compound; symmetry; case; functional; remark; result
NpGa2; P6/mmm; -; r2SCAN meta-GGA; -; "occupation n_6d per Np atom 2.3; neptunium 6d band centre (filled states only, Fermi level at zero) -2.13 eV; occupation n_5f per Np atom 4.0; neptunium 5f band centre (filled states only, Fermi level at zero) -0.83 eV; occupation n_4s per Ga atom 0.9; gallium 4s band centre (filled states only, Fermi level at zero) -6.88 eV"
Mg2ZnSe2S; Cmc2_1; N_{Se} defect, at the defect's most favorable μ limit; r2SCAN with HSE06 band edges; further charges may be stable; "E_form at the VBM (q = +1) 3.18 eV; E_form at the VBM (q = 0) 2.69 eV; E_form at the VBM (q = -1) 3.57 eV"
BaGeSi3O9; P-6c2; p-type carriers; HSE06 + spin-orbit coupling; -; "maximum PF/τ at 300 K 12 ×10¹⁰ W/(m K² s); maximum PF/τ at 600 K 24 ×10¹⁰ W/(m K² s); maximum PF/τ at 900 K 30 ×10¹⁰ W/(m K² s)"
PtRu3; Pm-3m; -; PET-OMat-S (machine-learned potential); -; lowest zone-center optical phonon frequency (negative if imaginary) 111.9 1/cm
CuGa3As2Te2; P-4m2; -; r2SCAN+rVV10; -; computed VBM–CBM gap 0.40 eV
Sr3ZnPdO6; R-3c; V_{Sr} defect, at the defect's most favorable μ limit; r2SCAN with HSE06 band edges; -; formation energy (EF = Eg/2) 2.02 eV
Fe3InGe2; P6/mmm; -; r2SCAN meta-GGA; -; avg. Im ε_inter for λ from 800 to 2500 nm 33
NpZrO3; Pmc2_1; -; r2SCAN+U; -; "occupation n_6d per Np atom 1.3; neptunium 6d band centre (filled states only, Fermi level at zero) -6.05 eV; occupation n_5f per Np atom 4.2; neptunium 5f band centre (filled states only, Fermi level at zero) -1.83 eV; occupation n_4d per Zr atom 2.0; zirconium 4d band centre (filled states only, Fermi level at zero) -5.31 eV"
Ti7O13; P-1; -; r2SCAN+U; -; "average atomic basin volume of titanium from Bader analysis 7.2 Å^3; average atomic basin volume of oxygen from Bader analysis 12.5 Å^3"
ZrP2Se6; P4_2/m; -; r2SCAN+rVV10; -; "C11 42.7 GPa; C12 2.3 GPa; C13 16.7 GPa; C33 95.9 GPa; C44 15.6 GPa; C66 5.8 GPa"
SrTaH7; P21/m; at 12 GPa; PET-OMat-S (machine-learned potential); -; V/N 8.2 Å3/atom
Tl2NbI4Br2; C2/m; -; r2SCAN+rVV10; -; "ΔE_hull 5 meV/atom; E_coh per atom 3.03 eV atom⁻¹; ρ_calc 6.10 g/cc; ΔHf (incl. SOC) -0.733 eV atom⁻¹"